crystal & symmetry & theory & remark & result \\
\hline
orthorhombic Hg$_{4}$SeS$_{3}$ & Amm2 & HSE06 & - & volume of the unit cell 451.8 Å³; number of formula units Z 2 \\
Ru2FeSi & Fm-3m & PET-OMat-S (machine-learned potential) & - & volume of the unit cell 206.2 Å³; number of formula units Z 4 \\
RbRhSe2 & R-3m & r2SCAN & - & volume of the unit cell (hexagonal axes) 289.1 Å³; number of atoms in the cell 12; volume per atom 24.09 Å³ \\
monoclinic Ca$_{2}$CrTiO$_{6}$ & P2$_{1}$/c & r²SCAN+U & - & volume of the unit cell 216.6 Å³; number of formula units Z 2 \\
MoOCl4 & I4 & vdW-DF3-opt2 & - & volume of the unit cell 271.0 Å³; number of formula units Z 2 \\
orthorhombic TiMoGe$_{2}$Si$_{2}$ & Amm2 & PBEsol & - & volume of the unit cell 172.2 Å³; number of formula units Z 2 \\
orthorhombic AgCo$_{2}$Sn & Pmm2 & MACE-MPA-0 (machine-learned potential) & - & volume of the unit cell 120.4 Å³; number of atoms in the cell 8 \\
rhombohedral Zn$_{4}$S$_{3}$Te & R3m & vdW-DF3-opt2 & - & volume of the unit cell (hexagonal axes) 518.6 Å³; number of atoms in the cell 24 \\
hexagonal Be$_{3}$La$_{2}$P$_{4}$ & P$\bar{6}$m2 & PET-OMAD-S (machine-learned potential) & - & volume of the unit cell 195.5 Å³; number of atoms in the cell 9 \\
triclinic Na$_{12}$Co$_{4}$(TeO$_{4}$)(CO$_{3}$)$_{4}$(PO$_{4}$)$_{3}$ & P1 & r²SCAN+U & - & volume of the unit cell (52 atoms) 619.3 Å³ \\
B2 HfRu & - & PBEsol & doubtful & volume of the unit cell 33.08 Å³; number of formula units Z 1; volume per atom 16.54 Å³ \\
tetragonal Hg$_{5}$S$_{4}$Se & I$\bar{4}$m2 & PBEsol & - & volume of the unit cell 522.6 Å³; number of formula units Z 2 \\
monoclinic CdGe$_{2}$Cl$_{6}$ & C2/m & r²SCAN+rVV10 & - & volume of the unit cell 451.1 Å³; number of atoms in the cell 18 \\
B2 TiPt & Pm-3m & PBE & - & volume of the unit cell 32.10 Å³; number of atoms in the cell 2; volume per atom 16.05 Å³ \\
monoclinic Sr$_{3}$Ir$_{2}$Ge$_{4}$ & C2/m & r2SCAN & - & volume of the unit cell 440.1 Å³; number of atoms in the cell 18 \\
Rb2AgVS4 & Fddd & r²SCAN+rVV10 & - & volume of the unit cell (Z = 8) 1756 Å³ \\
HfSi2GeO8 & Cmmm & r2SCAN & - & volume of the unit cell (24 atoms) 223.7 Å³ \\
tetragonal Ti$_{8}$AsP$_{3}$Sb$_{4}$ & I4/mmm & MACE-MPA-0 (machine-learned potential) & - & volume of the unit cell 602.0 Å³; number of formula units Z 2; volume per atom 18.81 Å³ \\
monoclinic AgAu$_{2}$F$_{8}$ & P2$_{1}$/c & r2SCAN & - & volume of the unit cell (22 atoms) 317.2 Å³ \\
hexagonal Hf$_{2}$SiO & P6$_{3}$/mmc & HSE12s+SOC & - & volume of the unit cell 115.7 Å³; number of formula units Z 2 \\
tetragonal Ta$_{4}$GaB & P4/nbm & r2SCAN & - & volume of the unit cell (Z = 2) 182.0 Å³ \\
tetragonal SrAcAlO$_{4}$ & I4mm & r2SCAN & - & volume of the unit cell 186.1 Å³; number of formula units Z 2; volume per atom 13.30 Å³ \\
rhombohedral Ag$_{3}$SCl & R3 & r2SCAN & - & volume of the unit cell (hexagonal axes, 15 atoms) 324.1 Å³; volume per atom 21.61 Å³ \\
marcasite iron ditelluride & Pnnm & r²SCAN+rVV10 & - & volume of the unit cell 125.5 Å³; number of formula units Z 2 \\